r2SCAN+rVV10 run on FeAl2Cl8 (C2/m) finished: volume of the conventional unit cell = 552.2 Å³, number of formula units Z = 2
PET-OMAD-S+D3(BJ) (machine-learned potential) run on Hf3ZrSi4Se4 (I4mm) finished: volume of the conventional unit cell = 409.1 Å³, number of atoms in the cell = 24
SevenNet-l3i5 (machine-learned potential) run on In2CS (I-42d) finished: volume of the conventional unit cell (16 atoms) = 338.8 Å³
r2SCAN+rVV10 run on eta-carbide-type Zr4Pd2O finished: volume of the conventional unit cell (112 atoms) = 1935 Å³
SevenNet-0 (machine-learned potential) run on Hf3NbO8 (Pmm2) finished: volume of the conventional unit cell = 134.7 Å³, number of atoms in the cell = 12
SevenNet-l3i5 (machine-learned potential) run on glaserite-type K3NaCr2O8 finished: volume of the conventional unit cell = 234.7 Å³, number of atoms in the cell = 14
EAM (force field) run on WTa (Ama2) finished: volume of the conventional unit cell (16 atoms) = 274.7 Å³
r2SCAN+rVV10 run on FeIr7 (Fm-3m) (remark: not the ground state) finished: volume of the conventional unit cell (32 atoms) = 446.1 Å³
SCAN run on Al2AsSb (Cm) finished: volume of the conventional unit cell (8 atoms) = 208.0 Å³, volume per atom = 26.00 Å³
vdW-DF2 run on akimotoite (magnesium metasilicate) (R-3) finished: volume of the conventional unit cell (hexagonal axes, Z = 6) = 278.7 Å³
HSE06 run on InGa3N3As (P3m1) finished: volume of the conventional unit cell = 119.3 Å³, number of atoms in the cell = 8
GFN1-xTB (tight binding) run on SnSi6C (P-42m) finished: volume of the conventional unit cell (Z = 1) = 157.8 Å³
MACE-MPA-0 (machine-learned potential) run on Ba3ScO (Pm-3m) finished: volume of the conventional unit cell (5 atoms) = 176.8 Å³, volume per atom = 35.37 Å³
r2SCAN+U+rVV10 run on Cs2CuNiCl6 (I4/mmm) finished: volume of the conventional unit cell (Z = 2) = 493.8 Å³, volume per atom = 24.69 Å³
SCAN run on PdTeSe (P21/m) finished: volume of the conventional unit cell (Z = 2) = 132.0 Å³
PET-OMat-S (machine-learned potential) run on HfO2 (hafnium dioxide) (P3221) finished: volume of the conventional unit cell = 223.7 Å³, number of atoms in the cell = 9, volume per atom = 24.86 Å³